Calculated properties

| crystal | space group | method | remark | Sommerfeld coefficient γ [mJ/(mol K²)] |
|---|---|---|---|---|
| Co2GaGe2 | P-3m1 | PBEsol+DMFT | - | 4.480 |
| VAu | P4/mmm | PBEsol+DMFT | not the ground state | 11.826 |
| NbW2Mo | Fm-3m | PBEsol+DMFT | - | 4.792 |
| Ti2Ta5 | R-3m | PBEsol+DMFT | - | 31.073 |